DFT results

formula, symmetry, functional, result
Pb2SSe, R-3m, GGA-PBE, unit cell volume (hexagonal axes) 342.5 Å³; number of formula units Z 3; volume per atom 28.54 Å³
SnGaInZnN₄, Pm, HISS+SOC, unit cell volume (Z = 1) 105.2 Å³
SnTi₂, I4/mcm, GGA-PBEsol, unit cell volume 224.0 Å³; number of formula units Z 4; volume per atom 18.67 Å³
Li2FeO4, R-3, r2SCAN+U, "unit cell volume (hexagonal axes, Z = 18) 1556 Å³"
AlAgMg₂S₄, I4̄, GGA-PBEsol, unit cell volume 345.6 Å³; number of formula units Z 2
Pd₂AgS₃, P3̄m1, r²SCAN, unit cell volume (12 atoms) 221.4 Å³
Al₃NiPtCo, P4mm, PET-OMat-S (machine-learned potential), unit cell volume 76.71 Å³; number of formula units Z 1; volume per atom 12.79 Å³
Y2STe2, P-6m2, MACE-MPA-0 (machine-learned potential), unit cell volume 174.2 Å³; number of atoms in the cell 5; volume per atom 34.84 Å³
calcite-type VBO₃, R3̄c, r2SCANh, "unit cell volume (hexagonal axes, 30 atoms) 267.3 Å³"
SmAsTe, Pnma, SevenNet-l3i5 (machine-learned potential), unit cell volume 320.5 Å³; number of formula units Z 4
TaScSr₂O₆, R3̄, GGA-PBEsol, "unit cell volume (hexagonal axes, 30 atoms) 388.2 Å³; volume per atom 12.94 Å³"
Mo₃Nb₅, Cmmm, r2SCAN+SOC, unit cell volume (16 atoms) 271.5 Å³; volume per atom 16.97 Å³
CoHf₂B₂, P4/mbm, r²SCAN, unit cell volume (Z = 2) 124.3 Å³; volume per atom 12.43 Å³
TiIn3, I4/mmm, rev-vdW-DF2, unit cell volume (8 atoms) 171.5 Å³
Bi₂SiS₅, P2₁/c, HSE06+D3, unit cell volume (32 atoms) 803.5 Å³; volume per atom 25.11 Å³
ZnGeAsP, I212121, r2SCAN+rVV10, unit cell volume (16 atoms) 335.0 Å³
ScHfCo2, P4/mmm, r²SCAN, unit cell volume 62.52 Å³; number of atoms in the cell 4
GeO₂, Pccn, rigid-ion Morse (force field), unit cell volume (Z = 8) 406.8 Å³
TaW4, I4/m, EAM (force field), unit cell volume (10 atoms) 162.0 Å³
Y₂MgTe₄, C2/m, GGA-PBEsol, unit cell volume 435.1 Å³; number of atoms in the cell 14; volume per atom 31.08 Å³
Fe₂YSi₂, I4/mmm, r2SCAN+rVV10, unit cell volume 146.4 Å³; number of atoms in the cell 10
Bi₂Ag₃₇, C2/m, r²SCAN, unit cell volume 1416 Å³; number of formula units Z 2
FeAlCa₆O₂, Fm3̄m, GGA-PBEsol, unit cell volume (40 atoms) 863.3 Å³
NbAg3, P4/nmm, r2SCAN+rVV10, unit cell volume 138.1 Å³; number of formula units Z 2